First-principles data

Formula; Space group; Case; Theory; Lowest zone-center optical phonon frequency (negative if imaginary) [cm⁻¹]
Sn3S2Se4; P-3m1; in the Zr3S2Se4 lattice; r2SCAN+rVV10; 20.72
MgYSn2; P4/mmm; -; HSE; 85.07
Tc3Si2Te6; P-31c; -; PET-OMat-S (machine-learned potential); -82.52
MgRh2NiC; P4/mmm; -; GGA-PBEsol; 115.2